Calculated properties

LaPtSb [P63mc] | r2SCAN+rVV10 | volume of the unit cell (18 atoms): 472.3 Å³ | volume per atom: 26.24 Å³
ZrSb [P2$_1$3] | PET-MAD-S 1.6 (machine-learned potential) | volume of the conventional unit cell: 184.3 Å³ | number of formula units Z: 4
Ir$_2$La$_4$Se [R$\bar{3}$m] | r2SCAN+rVV10 | unit cell volume (hexagonal axes): 628.7 Å³ | number of atoms in the cell: 21 | volume per atom: 29.94 Å³
Be2C [Fm-3m] | r²SCAN | unit-cell volume: 80.64 Å³ | number of formula units Z: 4 | volume per atom: 6.720 Å³
PtRa$_2$ [P6$_3$mc] | r²SCAN | cell volume V: 296.3 Å³ | number of atoms in the cell: 6
PbSnAu$_2$Li$_2$O$_4$ [C2] | HISS+SOC | unit-cell volume: 316.1 Å³ | number of atoms in the cell: 20
Bi12O17(CO3) [R3] | HSE | conventional cell volume (hexagonal axes, 99 atoms): 1626 Å³ | volume per atom: 16.42 Å³
ordered Cd$_{0.5}$Hg$_{0.5}$S [P$\bar{4}$m2] | PBE+D3(BJ) | unit cell volume (4 atoms): 102.5 Å³
WC-type tantalum mononitride | optB88-vdW | unit cell volume: 21.70 Å³ | number of atoms in the cell: 2 | volume per atom: 10.85 Å³
Ir$_2$V$_3$Nb$_3$ [R32] | HSE | volume of the conventional unit cell (hexagonal axes, Z = 3): 363.0 Å³
MgYNi4 [F-43m] | LDA | volume of the unit cell: 318.1 Å³ | number of formula units Z: 4
InZnLaSrSe$_5$ [Cmc2$_1$] | r2SCAN+rVV10 | volume of the conventional unit cell (Z = 4): 902.9 Å³
Ag$_5$SbS$_4$ [Cmc2$_1$] | r²SCAN | unit-cell volume (40 atoms): 849.2 Å³
Hf5As5O2 [C2/m] | AM05 | conventional cell volume (24 atoms): 403.7 Å³
SnSe [Pbca] | r²SCAN | conventional cell volume (Z = 8): 473.8 Å³
SrTiO$_3$ (STO) [Ima2] | r²SCAN | unit cell volume: 239.0 Å³ | number of atoms in the cell: 20 | volume per atom: 11.95 Å³